At the r2SCAN+rVV10 level, CrTi₂Se₆ (space group C2/m) shows a μ_0M of 0.15 T and a P(E_F) of 17 %.
At the r2SCAN level, AcPtSnO₆ (space group P3̄1c) shows a μ_0M of 0.088 T and a P(E_F) of -100 %.